crystal  symmetry  system  theory  remark  result
monoclinic As1 Cd2 P3 Sn2  C2, monoclinic  As vacancy defect  r²SCAN+rVV10 with HSE06 band edges  further charges may be stable  emission width at 300 K (hole capture at charge -1) 0.20 eV
two-layer pseudowollastonite (CaSiO₃)  C2/c, monoclinic  substitutional C on the O site, at (0.11, 0.31, 0.75), Wyckoff 8f  r²SCAN with HSE06 band edges  further charges may be stable  emission width at 300 K (electron capture at charge +1) 0.85 eV
Rb2ThF6  P-62m  F vacancy, site 3g at 0.67 0 0.5  r²SCAN with HSE06 band edges  further charges may be stable  emission width at 300 K (hole capture at charge 0) 0.67 eV
cubic La2O3  Ia-3  N on O's site  hybrid DFT (HSE06)  -  emission width at 300 K (electron capture at charge 0) 0.58 eV
lime (CaO)  -  substitutional Na on the Ca site  r²SCAN with HSE06 band edges  further charges may be stable  emission width at 300 K (electron capture at charge 0) 0.56 eV
Ir2S3  Pbcn  V on Ir's site  r²SCAN with HSE06 band edges  -  emission width at 300 K (electron capture at charge 0) 0.32 eV
γ-Ge₃N₄  Fd3̄m, cubic  Ge on the N site  r²SCAN with HSE06 band edges  -  emission width at 300 K (hole capture at charge -1) 0.50 eV
TiGe2O6  C2/c  Al on Ge's site  r²SCAN with HSE06 band edges  -  emission width at 300 K (electron capture at charge 0) 0.75 eV
rhombohedral Al1 Sb1 Te1 Zn1  R3m, rhombohedral  substitutional F on the Te site  r²SCAN+rVV10 with HSE06 band edges  -  emission width at 300 K (hole capture at charge -3) 0.27 eV
chalcopyrite CdSiAs₂  -  As vacancy defect  r²SCAN with HSE06 band edges  -  emission width at 300 K (electron capture at charge 0) 0.23 eV
BaTi4O9  Pmmn  Nb on Ti's site, site 4e at 0.25 0.54 0.69  DD-RSH-CAM  -  emission width at 300 K (hole capture at charge 0) 0.78 eV
monoclinic F2 Ge2 Ho3 Li1 O8  C2/c, monoclinic  F on the O site, at (0.23, 0.41, 0.67), Wyckoff 8f  r²SCAN with HSE06 band edges  -  emission width at 300 K (hole capture at charge -1) 0.80 eV
K2HfH6  P-62m  Al on Hf's site  r²SCAN with HSE06 band edges  -  emission width at 300 K (hole capture at charge -1) 0.71 eV
double perovskite La₂ZnPtO₆  -  Zn vacancy defect  r²SCAN with HSE06 band edges  further charges may be stable  emission width at 300 K (electron capture at charge -1) 0.51 eV
orthorhombic N5 Si3 Y1  P2₁2₁2₁, orthorhombic  substitutional Al on the Si site, Wyckoff position 4a (0.04, 0.96, 0.04)  r²SCAN with HSE06 band edges  further charges may be stable  emission width at 300 K (electron capture at charge 0) 0.59 eV